Q: What does PET-OMat-S (machine-learned potential) give for Rh6Pt (space group C2/m, monoclinic)?
A: The unit-cell volume (14 atoms) is 199.5 Å³ and the volume per atom is 14.25 Å³.

Task: estimate the DFT-HSE06 result for zincblende magnesium selenide.
Answer: unit-cell volume 211.4 Å³ and number of atoms in the cell 8

Q: What does DFT-PBE give for ordered InSe0.5S0.5 (space group Pmn21, orthorhombic)?
A: The unit-cell volume is 218.3 Å³, the number of atoms in the cell is 8 and the volume per atom is 27.29 Å³.

Task: estimate the DFT-PBE result for ordered Hf0.5Zr0.5O2 (space group I41/a, tetragonal).
Answer: unit-cell volume (24 atoms) 271.1 Å³ and volume per atom 11.30 Å³

Task: estimate the DFT-r2SCAN result for La3Ir2Zn3 (space group Cmcm).
Answer: unit-cell volume (32 atoms) 726.4 Å³ and volume per atom 22.70 Å³

Q: What does TM give for FeSi-type ZrSb?
A: The unit-cell volume (8 atoms) is 177.4 Å³.

Task: estimate the r²SCAN+rVV10 result for Ni5AlTe2 (space group I4/mmm, tetragonal).
Answer: unit-cell volume (Z = 2) 256.8 Å³ and volume per atom 16.05 Å³

Q: What does DFT-PBEsol give for CsLiSnBr2Cl4 (space group C2)?
A: The unit-cell volume (18 atoms) is 592.9 Å³.

Q: What does DFT-r2SCAN give for Sc5Bi4Te (space group I4/m)?
A: The unit-cell volume (Z = 2) is 536.2 Å³.

Q: What does DFT-r2SCAN give for ZrNb14W (space group Cmmm)?
A: The unit-cell volume is 578.9 Å³ and the number of formula units Z is 2.

Task: estimate the MACE-MPA-0 (machine-learned potential) result for La2SeH4 (space group R-3m, rhombohedral).
Answer: unit-cell volume (hexagonal axes, Z = 3) 326.5 Å³

Task: estimate the DFT-HSE06 result for RbCu3Se2 (space group P-3m1, trigonal).
Answer: unit-cell volume (Z = 1) 173.9 Å³ and volume per atom 28.99 Å³

Q: What does r²SCAN+D4 give for WAl4 (space group Cm, monoclinic)?
A: The unit-cell volume (Z = 6) is 470.7 Å³ and the volume per atom is 15.69 Å³.

Task: estimate the DFT-PBE result for La2O2S (lanthanum oxysulfide) (space group I4/mmm, tetragonal).
Answer: unit-cell volume 199.7 Å³ and number of atoms in the cell 10

Q: What does r²SCAN+rVV10 give for PtSeTe (space group P3m1, trigonal)?
A: The unit-cell volume (9 atoms) is 204.4 Å³.

Q: What does PBE+D3(BJ) give for AlB5P6 (space group Amm2, orthorhombic)?
A: The unit-cell volume is 390.2 Å³ and the number of formula units Z is 2.